{"compound": "triclinic C12H2AgBr2N4", "space_group": "P-1", "method": "r²SCAN+rVV10 shifted to the HSE06 gap", "refractive index at 589 nm (at 6° from c)": 0.82, "refractive index at 589 nm (nearly perpendicular to the bc plane)": 1.42, "refractive index at 589 nm (at 12° from b)": 2.51}
{"compound": "monoclinic H1 O7 P2 V1", "space_group": "P21", "method": "r²SCAN+U shifted to the HSE06 gap", "refractive index at 589 nm (at 23° from c)": 1.62, "refractive index at 589 nm (at 44° from a)": 1.68, "refractive index at 589 nm (along b)": 1.71}
{"compound": "ScSnF7", "space_group": "P21", "method": "r²SCAN shifted to the HSE06 gap", "refractive index at 589 nm (at 10° from a)": 1.49, "refractive index at 589 nm (along b)": 1.51, "refractive index at 589 nm (at 24° from c)": 1.52}
{"compound": "monoclinic Hg1 Mn1 O8 Se2", "space_group": "C2/m", "method": "r²SCAN+U shifted to the HSE06 gap", "refractive index at 589 nm (along b)": 1.89, "refractive index at 589 nm (at 20° from c)": 1.92, "refractive index at 589 nm (at 24° from a)": 1.96}
{"compound": "Cr2F5", "space_group": "C2/c", "method": "r²SCAN+U shifted to the HSE06 gap", "refractive index at 589 nm (at 46° from a)": 1.60, "refractive index at 589 nm (along b)": 1.61, "refractive index at 589 nm (at 15° from c)": 1.66}
{"compound": "monoclinic K2 O4 Sm1 Tb1", "space_group": "P2/m", "method": "r²SCAN shifted to the HSE06 gap", "refractive index at 589 nm (perpendicular to the ab plane)": 1.79, "refractive index at 589 nm (along b)": 1.88, "refractive index at 589 nm (along a)": 1.88}
{"compound": "Sr8As3PBr4", "space_group": "R-3m", "method": "r²SCAN+rVV10 shifted to the HSE06 gap", "refractive index at 589 nm (across c)": 2.68, "refractive index at 589 nm (along c)": 2.53}
{"compound": "rhombohedral Cu1 Fe1 H6 Li3", "space_group": "R-3m", "method": "r²SCAN shifted to the HSE06 gap", "refractive index at 589 nm (across c)": 2.07, "refractive index at 589 nm (along c)": 2.35}